Simulation summary

## CaIn2Bi [P4mm]
r²SCAN+rVV10 results
energy above the convex hull of competing phases: 34 meV/atom
density of states at the Fermi level: 0.32 per eV per atom

## rock-salt titanium monocarbide
r2SCAN meta-GGA results
energy above the convex hull of competing phases: -48 meV/atom
density of states at the Fermi level: 0.12 per eV per atom